{"compound": "Sc3AlO", "space_group": "Pm-3m, no. 221", "method": "DFT (PBEsol)", "Hill-averaged Poisson ratio": 0.235, "longitudinal sound speed in the polycrystalline material [km s⁻¹]": 7.543, "polycrystalline transverse sound velocity [km s⁻¹]": 4.439, "elastic-constant Debye temperature TD [K]": 576.8}
{"compound": "PdCrSnO6", "space_group": "P42nm", "method": "DFT (r2SCAN)", "average partial charge on palladium by Bader partitioning [e]": 1.59, "average partial charge on chromium by Bader partitioning [e]": 2.11, "average partial charge on tin by Bader partitioning [e]": 2.62, "average partial charge on oxygen by Bader partitioning [e]": -1.05}
{"compound": "MgTiMoO6", "space_group": "P3, no. 143", "method": "HSE06, on the structure from r2SCANh", "optical dielectric constant ε∞ calculated with HSE06": 4.48}
{"compound": "P4ON6", "space_group": "Pnnm", "system": "S on N's site, site 8h at 0.18 0.88 0.3", "method": "hybrid DFT (HSE06)", "(+1/-1) level relative to the valence band maximum [eV]": 3.29, "(+1/-1) level's depth below the conduction band minimum [eV]": 2.73}